Calculated properties

HSE06 predicts that the (100) facet of AgHg2AlS4 in I-42m (film thickness 11.5 Å) has a calculated energy band gap of 2.2 eV.
r²SCAN gives CaAgGe in Pnma a calculated energy band gap of 0.0 eV.
HSE06 gives As4Se2S3 in C2/c a calculated energy band gap of 1.4 eV.
HSE06 predicts that spinel ZnCr2Se4 (structure relaxed at the r²SCAN level) has a calculated energy band gap of 1.2 eV. Experiment gives ZnCr2Se4 (Fd-3m) an optical gap of 1.3 eV (spinel, 298 K).
r²SCAN predicts that Ti6Sn2As in P-62m has a calculated energy band gap of 0.0 eV.
HISS predicts that Hf2CN in Pmmn has a calculated energy band gap of 0.0 eV.
SOGGA11-X gives Be3ZnS3Se in R3m a calculated energy band gap of 4.5 eV.
r²SCAN gives NiAgCu2In2 in P3m1 a calculated energy band gap of 0.0 eV.
r²SCAN gives HfCu2P2 in P-3m1 a calculated energy band gap of 0.0 eV.
HSE06 predicts that a slab model of the (10-10) surface of Mg6MnGa2 (thickness t ≈ 14 Å (ordered-cell indices), Sn substitution at the outermost Ga sites) has a calculated energy band gap of 0.0 eV.
HSE06 predicts that inverse trirutile V2WO6 has a calculated energy band gap of 2.2 eV.
r²SCAN predicts that LaMg2InSi in I4mm has a calculated energy band gap of 0.0 eV.